Calculated properties

DFT-r2SCAN run on Y2Ni12P7 in P-6 finished: C_abs/V of a small sphere in water (400–700 nm) = 18 μm²/μm³, C_abs/V of a small sphere in water (700–1350 nm) = 6.3 μm²/μm³
DFT-r2SCAN run on LaY2Al in P4/mmm finished: C_abs/V of a small sphere in water (400–700 nm) = 15 μm²/μm³, C_abs/V of a small sphere in water (700–1350 nm) = 4.6 μm²/μm³
DFT-r2SCAN run on Sc5RhAl4 in P4/mmm finished: C_abs/V of a small sphere in water (400–700 nm) = 15 μm²/μm³, C_abs/V of a small sphere in water (700–1350 nm) = 3.5 μm²/μm³
DFT-r2SCAN run on LaPdPtGe2 in P4/nmm finished: C_abs/V of a small sphere in water (400–700 nm) = 23 μm²/μm³, C_abs/V of a small sphere in water (700–1350 nm) = 6.4 μm²/μm³